DFT results

MACE-MPA-0 (machine-learned potential) run on triclinic BaSc2Te4O12 [P-1] finished: B0 = 35 GPa
PBEsol run on wakefieldite (yttrium orthovanadate) finished: B0 = 138 GPa [measured: bulk modulus 138 GPa]